{"compound": "tetragonal Na3AuTe", "space_group": "P4/nmm", "method": "r2SCAN", "unit-cell volume [Å³]": 279.3, "number of formula units Z": 2, "volume per atom [Å³]": 27.93}
{"compound": "monoclinic Cu4Si4As4SeS3", "space_group": "Pm", "method": "HSE06", "unit-cell volume (16 atoms) [Å³]": 315.2, "volume per atom [Å³]": 19.70}
{"compound": "rhombohedral CuFe(CN)2", "space_group": "R3m", "method": "r2SCAN", "unit-cell volume (hexagonal axes) [Å³]": 237.4, "number of atoms in the cell": 18}
{"compound": "cubic PdAl2", "space_group": "Fm-3m", "method": "r²SCAN+rVV10", "unit-cell volume (Z = 4) [Å³]": 204.0, "volume per atom [Å³]": 17.00}
{"compound": "CrFeB8", "space_group": "P2/m", "method": "PBE", "unit-cell volume [Å³]": 73.03, "number of formula units Z": 1, "volume per atom [Å³]": 7.303}
{"compound": "Ta2NbGe6", "space_group": "C222", "method": "r2SCAN", "unit-cell volume [Å³]": 289.3, "number of formula units Z": 2}
{"compound": "hexagonal Mg3Pd2PtGa3", "space_group": "P-62m", "method": "PBEsol", "unit-cell volume (Z = 1) [Å³]": 146.8}
{"compound": "monoclinic Cs4Cu4Te3Se", "space_group": "Cm", "method": "r2SCAN", "unit-cell volume [Å³]": 985.5, "number of formula units Z": 2}
{"compound": "orthorhombic Ti5In", "space_group": "Cmmm", "method": "r2SCAN", "unit-cell volume (Z = 2) [Å³]": 214.1}
{"compound": "C8H8F6N2O4S2", "space_group": "Cc", "method": "r²SCAN+rVV10", "unit-cell volume (Z = 4) [Å³]": 1288, "volume per atom [Å³]": 10.73}
{"compound": "cubic NbCu7", "space_group": "Fm-3m", "method": "PBEsol", "unit-cell volume (Z = 4) [Å³]": 397.5}
{"compound": "FeCoP", "space_group": "Pnma", "method": "PBE", "unit-cell volume (Z = 4) [Å³]": 130.3, "volume per atom [Å³]": 10.86}
{"compound": "orthorhombic Ni3Pd13", "space_group": "Amm2", "method": "r2SCAN", "unit-cell volume (32 atoms) [Å³]": 458.9}
{"compound": "bcc In", "method": "r2SCAN", "unit-cell volume (2 atoms) [Å³]": 52.76}
{"compound": "hexagonal Mg2NiSn", "space_group": "P6_3/mmc", "method": "r2SCAN", "unit-cell volume (8 atoms) [Å³]": 145.0, "volume per atom [Å³]": 18.13}
{"compound": "trigonal PbSi7C8", "space_group": "P3m1", "method": "MACE-MPA-0 (machine-learned potential)", "unit-cell volume (16 atoms) [Å³]": 183.6, "volume per atom [Å³]": 11.48}
{"compound": "orthorhombic LaRuC2", "space_group": "Cmcm", "method": "r2SCAN", "unit-cell volume [Å³]": 229.4, "number of formula units Z": 4, "volume per atom [Å³]": 14.33}
{"compound": "Sr2CaAl", "space_group": "P4mm", "method": "r²SCAN-L", "unit-cell volume [Å³]": 155.9, "number of atoms in the cell": 4}
{"compound": "triclinic InHf3N5", "space_group": "P-1", "method": "r2SCAN", "unit-cell volume [Å³]": 471.2, "number of formula units Z": 4}
{"compound": "orthorhombic NbPtAl", "space_group": "Cmcm", "method": "r2SCAN", "unit-cell volume [Å³]": 376.8, "number of formula units Z": 8}
{"compound": "rhombohedral CdSn2As2", "space_group": "R-3m", "method": "LDA", "unit-cell volume (hexagonal axes, 15 atoms) [Å³]": 355.0}
{"compound": "cubic Ba2ScRuO6", "space_group": "Fm-3m", "method": "HSE06", "unit-cell volume [Å³]": 533.2, "number of formula units Z": 4}
{"compound": "monoclinic Lu2Si2O7", "space_group": "P2_1/c", "method": "PBEsol", "unit-cell volume (Z = 2) [Å³]": 272.1}
{"compound": "LaPb3", "space_group": "Pm-3m", "method": "r2SCAN", "unit-cell volume (4 atoms) [Å³]": 121.1}